DFT results

TiZrSnS6 (space group Cm) by SevenNet-l3i5 (machine-learned potential) (remark: doubtful: it includes the strain energy of another functional's geometry) => energy of formation -1.03 eV per atom